First-principles data

formula  space group  functional  remark  result
CaHfO<sub>7</sub>Si<sub>2</sub>  C2  r2SCAN  -  Ca-projected mean phonon frequency 216 cm^-1; Hf-projected mean phonon frequency 164 cm^-1; Si-projected mean phonon frequency 593 cm^-1; O-projected mean phonon frequency 500 cm^-1
BaBiSbO6  P312  r2SCAN  -  volume 16.7 Å3/atom
AuFeNi  Imm2  r2SCAN  -  electric field gradient V<sub>zz</sub> at Fe -1.56 ×10²¹ V/m²; electric field gradient V<sub>zz</sub> at Ni 1.49 ×10²¹ V/m²; magnitude of the Ni quadrupole coupling constant 5.85 MHz; Ni NQR frequency ν<sub>NQR</sub> (highest line) 2.93 MHz
Cs<sub>2</sub>F<sub>5</sub>OSb  I4mm  r2SCAN  -  total (electronic + ionic) dielectric constant 5.5
F<sub>8</sub>Ga<sub>2</sub>Pd  C2/m  LDA  doubtful: a missing or small moment may come from starting with too little spin, or none  calculated smallest valence-to-conduction band gap at the same k-point 0.198 eV
Ti2Pt9Sb  P4/mmm  r2SCAN  -  D<sub>calc</sub> 17.5 g/cm^3
BaBr<sub>6</sub>LiPu  P-31c  r2SCAN+U  -  E_above_hull 33 meV atom⁻¹; D<sub>calc</sub> 4.50 g/cm^3
CrNbVO6  P42nm  HSE06  -  size of the largest magnetic moment inside any chromium atomic sphere 2.43 μB; size of the largest magnetic moment inside any vanadium atomic sphere 0.85 μB